Simulation summary

Crystal & Space group & Theory & ΔE for the lowest-energy site swap of two unlike atoms [eV] \\
\hline
ZnZr6N3 & P21/m & r2SCAN & 3.39 \\